Simulation summary

| formula | symmetry | functional | remark | total spin moment per formula unit [μB] |
|---|---|---|---|---|
| CrNbRuSe6 | C2/m | r2SCAN+rVV10 | - | 0.00 |
| Mn3Sn | P6_3/mmc | GGA-PBE | other calculations of this phase find no net moment | 5.22 |
| BiInSe | R-3m | r2SCAN+rVV10 | - | 0.00 |
| FePd2Cu | P4/mmm | HSE | other calculations of this phase find no net moment | 3.87 |